rhombohedral CeFeO6Pb2 (R3) / r2SCAN+U shifted to the HSE06 gap / calculated excess of the optical onset over the energy gap: 0.36 eV / energy at which direct absorption first reaches 10 per micrometre: 1.27 eV / direct-transition absorption coefficient α(589 nm): 5.4 per μm / ideal solar cell efficiency for a 0.5 μm thick absorber with direct absorption only: 19.6 %
monoclinic Ca2MnO6Pt (C2/m) / r2SCAN+U shifted to the HSE06 gap / calculated excess of the optical onset over the energy gap: 0.33 eV / energy at which direct absorption first reaches 10 per micrometre: 2.12 eV / direct-transition absorption coefficient α(589 nm): 9.2 per μm / ideal solar cell efficiency for a 0.5 μm thick absorber with direct absorption only: 21.4 %
β-CuGaO2 / r2SCAN shifted to the HSE06 gap / calculated excess of the optical onset over the energy gap: 0.26 eV / energy at which direct absorption first reaches 10 per micrometre: 2.32 eV / direct-transition absorption coefficient α(589 nm): 5.1 per μm / ideal solar cell efficiency for a 0.5 μm thick absorber with direct absorption only: 22.2 %
monoclinic RuSnTe (P2_1/c) / r2SCAN shifted to the HSE06 gap / calculated excess of the optical onset over the energy gap: 0.51 eV / energy at which direct absorption first reaches 10 per micrometre: 1.31 eV / direct-transition absorption coefficient α(589 nm): 25 per μm / ideal solar cell efficiency for a 0.5 μm thick absorber with direct absorption only: 14.4 %